Crystal; Space group; Functional; Result; experiment
Ca8Sr; I4/mmm; r²SCAN; "modulus of rigidity (G) 8.7 GPa; elastic modulus (E) 22.3 GPa; Poisson ratio 0.28; density 1.69 g/cc; B 17.1 GPa; elastic anisotropy index Aᵁ 3.1"; -
AlRh3; I4/mmm; r²SCAN; "modulus of rigidity (G) 106 GPa; elastic modulus (E) 277 GPa"; -
Al4Co3; R-3m; r²SCAN; "modulus of rigidity (G) 93 GPa; elastic modulus (E) 227 GPa"; -
SrMgAl4C4; P2/m; r²SCAN; "modulus of rigidity (G) 97 GPa; elastic modulus (E) 234 GPa"; -
AlVTa; Amm2; r²SCAN; "modulus of rigidity (G) 92.3 GPa; elastic modulus (E) 235 GPa; Poisson ratio 0.27; density 9.33 g/cc; B 174 GPa; elastic anisotropy index Aᵁ 0.11"; -
PdFeNi2O6; R3; r²SCAN+U; "modulus of rigidity (G) 65.8 GPa; elastic modulus (E) 178 GPa; Poisson ratio 0.35; density 6.22 g/cc; B 197 GPa; elastic anisotropy index Aᵁ 0.71"; -
Al2AuIr2CrTi2; P-4m2; r²SCAN; "modulus of rigidity (G) 74.9 GPa; elastic modulus (E) 199 GPa; Poisson ratio 0.33; density 11.2 g/cc; B 190 GPa; elastic anisotropy index Aᵁ 1.4"; -
SrCo3P4O14; P2_1/c; r²SCAN+U; "modulus of rigidity (G) 49.4 GPa; elastic modulus (E) 127 GPa; Poisson ratio 0.28; density 3.97 g/cc; B 96.2 GPa; elastic anisotropy index Aᵁ 0.23"; -
La4Rh; I41/amd; r²SCAN; "modulus of rigidity (G) 16.0 GPa; elastic modulus (E) 41.5 GPa; Poisson ratio 0.30; density 6.26 g/cc; B 33.7 GPa; elastic anisotropy index Aᵁ 0.03"; -
VMnO4; Imma; r²SCAN+U+rVV10; "modulus of rigidity (G) 73 GPa; elastic modulus (E) 187 GPa"; -
PtCaTeO6; P-31c; r²SCAN; "modulus of rigidity (G) 56.2 GPa; elastic modulus (E) 145 GPa; Poisson ratio 0.29; density 6.48 g/cc; B 102 GPa; elastic anisotropy index Aᵁ 0.70"; -
InTm3O; Pm-3m; r²SCAN+rVV10; "modulus of rigidity (G) 54 GPa; elastic modulus (E) 137 GPa"; -
MoVSr4O8; C2/m; r²SCAN+U; "modulus of rigidity (G) 77.9 GPa; elastic modulus (E) 196 GPa; Poisson ratio 0.26; density 5.38 g/cc; B 134 GPa; elastic anisotropy index Aᵁ 0.13"; -
CoW4Hf9; P6_3/mmc; r²SCAN; "modulus of rigidity (G) 60.6 GPa; elastic modulus (E) 161 GPa; Poisson ratio 0.33; density 14.5 g/cc; B 153 GPa; elastic anisotropy index Aᵁ 0.02"; -
orthorhombic TiCaO3; -; r²SCAN; "modulus of rigidity (G) 113 GPa; elastic modulus (E) 283 GPa"; shear modulus 104 GPa (perovskite, isotropic aggregate)
NiSmC2; Amm2; r²SCAN; "modulus of rigidity (G) 99.1 GPa; elastic modulus (E) 247 GPa; Poisson ratio 0.24; density 7.59 g/cc; B 154 GPa; elastic anisotropy index Aᵁ 0.32"; -
PtIrSc2; P4/mmm; r²SCAN; "modulus of rigidity (G) 43.7 GPa; elastic modulus (E) 121 GPa; Poisson ratio 0.38; density 11.6 g/cc; B 165 GPa; elastic anisotropy index Aᵁ 3.4"; -
Pd3Ba8As; R-3m; r²SCAN+rVV10; "modulus of rigidity (G) 5.6 GPa; elastic modulus (E) 14.9 GPa; Poisson ratio 0.32; density 4.39 g/cc; B 13.5 GPa; elastic anisotropy index Aᵁ 0.96"; -
Ga2CuAsSe2; I-4m2; r²SCAN; "modulus of rigidity (G) 36 GPa; elastic modulus (E) 92 GPa"; -
Rh3MnZr4; Im-3m; r²SCAN; "modulus of rigidity (G) 52 GPa; elastic modulus (E) 143 GPa"; -
Mo6SnSe8 Chevrel phase; -; r²SCAN; "modulus of rigidity (G) 22.9 GPa; elastic modulus (E) 61.3 GPa; Poisson ratio 0.34; density 6.89 g/cc; B 60.9 GPa; elastic anisotropy index Aᵁ 1.9"; -
RhYCaGe2; C2/m; r²SCAN; "modulus of rigidity (G) 53.4 GPa; elastic modulus (E) 132 GPa; Poisson ratio 0.24; density 5.95 g/cc; B 83.4 GPa; elastic anisotropy index Aᵁ 0.11"; -
rock-salt LaSb; -; PBEsol; "modulus of rigidity (G) 31.2 GPa; elastic modulus (E) 79 GPa"; -
GaLa3O6; Cmc2_1; r²SCAN; "modulus of rigidity (G) 47 GPa; elastic modulus (E) 125 GPa"; -